compound; space group; method; result
TiBeRb2Se4; Fddd; r²SCAN+rVV10; "unit cell volume 1888 Å³; number of atoms in the cell 64"
Al2SiTe; P-4m2; r²SCAN+rVV10; unit cell volume (4 atoms) 104.8 Å³
B2 TiPt; Pm-3m; LDA; "volume of the unit cell 30.20 Å³; number of atoms in the cell 2; volume per atom 15.10 Å³"
YNaF4; R-3m; PET-MAD-S 1.6+D3(BJ) (machine-learned potential); "unit-cell volume (hexagonal axes) 244.9 Å³; number of atoms in the cell 18"
Pt4P7Sb; R3; MACE-MPA-0 (machine-learned potential); "volume of the conventional unit cell (hexagonal axes) 605.7 Å³; number of formula units Z 3; volume per atom 16.82 Å³"
GdSH; P4/nmm; SevenNet-0 (machine-learned potential); "cell volume V 96.70 Å³; number of atoms in the cell 6; volume per atom 16.12 Å³"
CoTaS4; Pmn21; r²SCAN+rVV10; "cell volume V (Z = 4) 441.1 Å³; volume per atom 18.38 Å³"
C26H12F2N2O4; P2_1/c; HSE06+D3; "cell volume V 952.6 Å³; number of atoms in the cell 92"
NaCl; P6_3/mmc; r²SCAN; volume of the conventional unit cell (Z = 2) 107.6 Å³
InAsO4; I4_1/amd; HSE; unit cell volume (Z = 4) 291.2 Å³
MgSn5O6; P4mm; rev-vdW-DF2; unit cell volume (12 atoms) 215.1 Å³
Al3Sc2; Fdd2; r²SCAN; "unit cell volume 768.0 Å³; number of atoms in the cell 40; volume per atom 19.20 Å³"
RhRuCaAs2; I-4m2; r²SCAN; cell volume V (10 atoms) 185.2 Å³
AlBN2; P-6m2; vdW-DF-cx; "cell volume V 42.95 Å³; number of atoms in the cell 4; volume per atom 10.74 Å³"
GePb3C3Sn; Cm; GGA-PBEsol; volume of the unit cell (16 atoms) 326.0 Å³
ZrNbSi2Bi2; P4mm; mBEEF; cell volume V (6 atoms) 120.0 Å³
Tl2CsOCl; P4/mbm; GAM; "volume of the conventional unit cell 334.9 Å³; number of formula units Z 2; volume per atom 33.49 Å³"
Cu4SnP10; R3m; GGA-PBE; cell volume (hexagonal axes, Z = 3) 839.6 Å³
ordered In0.5Al0.5P; P3m1; MS2; "unit cell volume (4 atoms) 91.77 Å³; volume per atom 22.94 Å³"
MgSc16Ge7Se32; P-43m; HSEsol; unit cell volume (Z = 1) 1402 Å³
orthorhombic CdP2; -; r²SCAN+D3(BJ)-ATM; "unit-cell volume 276.8 Å³; number of atoms in the cell 12"
Sn2PbS2Se; Cmc2_1; r²SCAN; conventional cell volume (24 atoms) 670.8 Å³
Al6CuAg; P4/mmm; OFR2; "volume of the conventional unit cell 123.6 Å³; number of atoms in the cell 8; volume per atom 15.45 Å³"
InBiO3; Pna2_1; SevenNet-l3i5 (machine-learned potential); conventional cell volume (20 atoms) 291.8 Å³
Y2OBr2; C2/m; r²SCAN+rVV10; "volume of the conventional unit cell 508.8 Å³; number of atoms in the cell 20; volume per atom 25.44 Å³"
V2CuCdO7; C2; SevenNet-l3i5 (machine-learned potential); conventional cell volume (22 atoms) 294.6 Å³
BeCdS2; Pna2_1; r²SCANh; unit cell volume (16 atoms) 304.8 Å³
In6S7; P21/m; GGA-PBEsol; "conventional cell volume 586.8 Å³; number of atoms in the cell 26"
Ni2Zr7Te2; Imm2; r²SCAN; "volume of the unit cell 467.9 Å³; number of atoms in the cell 22"
WCu2Se4; P-42m; r²SCAN+rVV10; "cell volume 168.2 Å³; number of atoms in the cell 7"
NiPS3; C2/m; vdW-DF-cx; cell volume V (20 atoms) 355.2 Å³
InAlMg5Ca; C2/c; HSE; unit cell volume (Z = 4) 762.5 Å³